DFT results

* L10 NiCu, at 600 K: DFT-r2SCAN (remark: metallic, and in good metals electrons carry most of the heat; the lattice part leaves out scattering by electrons, so may be too high) phononic part of the thermal conductivity 9.9 W m⁻¹ K⁻¹, κ_lat without phonon-isotope scattering 10 W m⁻¹ K⁻¹, lattice thermal conductivity at a crystallite size of 100 nm 9.0 W m⁻¹ K⁻¹, thermal diffusivity α (lattice only) 2.6 mm²/s, CV/V 3.73 MJ/(m³ K), heat-capacity-weighted mean anharmonic linewidth relative to frequency (%) 2.6